Calculated properties

r2SCAN run on KDP (KH₂PO₄) (I-42d, #122) (remark: has imaginary modes) finished: wavenumber of the most imaginary phonon mode = -749 1/cm, high-frequency edge of the phonon DOS = 1428 1/cm, highest LO phonon frequency at Γ = 1428 1/cm
r2SCAN+U run on Ca₅Cr₃O₁₂Cl (P6₃, #173) (remark: without LO-TO splitting) finished: maximum zone-center phonon frequency (no LO-TO splitting) = 944 1/cm
r2SCAN run on Ag₂CuInF₆ (P2₁/c, #14) finished: Vzz at the In nucleus = 3.30 ×10²¹ V/m², electric field gradient asymmetry η at the indium nucleus = 0.21, magnitude of the In quadrupole coupling constant = 61.6 MHz, highest nuclear quadrupole resonance frequency of indium = 10.2 MHz
r2SCAN+U run on GaCrAsO₆ (P4₂nm, #102) finished: ⟨μ_spin(Cr)⟩ including induced moments = 2 μ_B
r2SCAN+U run on MnGa₂MoO₆ (C2/c, #15) finished: Pugh's ductility index (B/G) = 2.87, vl = 6.73 km/s, shear-wave speed cs = 3.28 km/s, mean sound velocity vm = 3.69 km/s, θ_Debye = 483 K, minimum phonon thermal conductivity = 1.4 W m⁻¹ K⁻¹
PBEsol run on Mn₂FeCo (Amm2, #38), ε_biax = +1% in the (001) plane finished: theoretical VBM–CBM gap = 0.00 eV
r2SCAN+rVV10 run on monolayer PtSe2 on Ru(0001) finished: unrelaxed interfacial cleavage energy = 1.87 J/m^2, height of the monolayer above the substrate surface = 2.29 Å, work function Φ of the contact = 5.14 eV, sheet-induced vacuum level shift = -0.0765 eV
r2SCAN run on Nb5B2P (I4/mcm) finished: interband imaginary permittivity ε″ at 3 eV = 17, interband imaginary permittivity ε″ at 5 eV = 13